- CuMgO7V2 in P2/c, monoclinic: r2SCAN+U cell volume (Z = 6) 816.4 Å³
- Ba2NbTiO6 in P4/mmm: GGA-PBEsol cell volume (10 atoms) 130.4 Å³
- Al4As5Ga in I-4, tetragonal: GFN1-xTB (tight binding) cell volume (20 atoms) 442.8 Å³
- Br3HgLi in C2/m, monoclinic: rVV10 cell volume (20 atoms) 584.4 Å³
- Br4CsH2Rb in I422, tetragonal: r2SCAN50 cell volume (16 atoms) 519.7 Å³
- CGaV3 in Pm-3m, cubic: MS-B86bl (remark: doubtful) cell volume 63.14 Å³, number of atoms in the cell 5
- As4GaSb3 in P-3m1, trigonal: r²SCAN cell volume (Z = 1) 188.3 Å³, volume per atom 23.54 Å³
- AuHg3 in Pm-3n: GGA-PBEsol cell volume (Z = 2) 167.1 Å³, volume per atom 20.89 Å³
- Ag21Cd12Cs4 in P-3, trigonal: r2SCAN+rVV10 cell volume 1000 Å³, number of atoms in the cell 37
- AlAs2GaN4 in P3m1, trigonal: r²SCAN cell volume 117.4 Å³, number of atoms in the cell 8
- AgSe2Y in C2/m, monoclinic: r²SCAN cell volume (16 atoms) 419.4 Å³, volume per atom 26.21 Å³
- CdO in Fm-3m: TPSS cell volume (8 atoms) 106.6 Å³, volume per atom 13.33 Å³
- LuIr3B4 in P63/m: r²SCAN cell volume (16 atoms) 177.0 Å³
- CsRbO2 in C2/c: LDA cell volume 349.0 Å³, number of formula units Z 4
- Sc3AlSe6 in Cmc21: r²SCAN cell volume 922.0 Å³, number of atoms in the cell 40
- MgPb4SSe4 in Immm, orthorhombic: PET-MAD-S 1.6 (machine-learned potential) cell volume (20 atoms) 547.2 Å³